Simulation summary

SevenNet-l3i5 (machine-learned potential) run on Y2Sc2AlN5 (R3m) finished: conventional cell volume (hexagonal axes) = 367.4 Å³, number of formula units Z = 3
r²SCAN run on Sr2Cu3O5 (Cmmm) finished: cell volume V = 263.2 Å³, number of formula units Z = 2, volume per atom = 13.16 Å³
GGA-PBEsol run on SrO2 (Cmcm) finished: unit cell volume = 205.6 Å³, number of atoms in the cell = 12, volume per atom = 17.14 Å³
Stillinger-Weber (force field) run on wurtzite CdTe finished: volume of the unit cell (Z = 2) = 135.9 Å³
r2SCAN+U run on Mn2MoF7 (P-1) finished: unit-cell volume (Z = 1) = 132.9 Å³, volume per atom = 13.29 Å³
GGA-PBE run on Hf2SbS4Br3 (P-3) finished: unit cell volume (20 atoms) = 668.0 Å³
GGA-PBE run on NaNbO3 (R3m) finished: conventional cell volume (hexagonal axes, 15 atoms) = 191.0 Å³, volume per atom = 12.73 Å³
SevenNet-0 (machine-learned potential) run on TcPtO4 (P2_1/c) finished: conventional cell volume = 135.0 Å³, number of atoms in the cell = 12, volume per atom = 11.25 Å³
HSE run on Ba3MnO4(PO4) (R3m) finished: unit cell volume (hexagonal axes, Z = 3) = 593.6 Å³
GGA-PBEsol run on W2S5O (I4/mmm) finished: cell volume V = 362.6 Å³, number of atoms in the cell = 16
GGA-PBE run on wurtzite HgTe (remark: doubtful) finished: unit cell volume = 147.7 Å³, number of atoms in the cell = 4
GGA-PBEsol run on NiB2SiO6 (R-3) finished: cell volume (hexagonal axes, Z = 3) = 239.9 Å³
PET-OMAD-S (machine-learned potential) run on FeB-type TiSi (Pnma) finished: unit cell volume = 116.0 Å³, number of formula units Z = 4
r²SCAN run on Sc5C2 (R-3m) finished: volume of the conventional unit cell (hexagonal axes, 21 atoms) = 395.4 Å³
r2SCAN+rVV10 run on Hf3ZrCN2 (I4mm) finished: conventional cell volume (Z = 2) = 190.6 Å³, volume per atom = 13.61 Å³
GGA-PBEsol run on PbHgS2 (P3m1) finished: unit cell volume (12 atoms) = 274.1 Å³